FNSi in Pmn2_1 | r2SCAN+rVV10 | energy of the nonpolar reference structure relative to the polar phase: 253 meV atom⁻¹
ordered Hg0.5Zn0.5Te in Pna2_1 | r2SCAN+rVV10 | energy of the nonpolar reference structure relative to the polar phase: 192 meV atom⁻¹
Au3P11 in Cm | r²SCAN | energy of the nonpolar reference structure relative to the polar phase: 143 meV atom⁻¹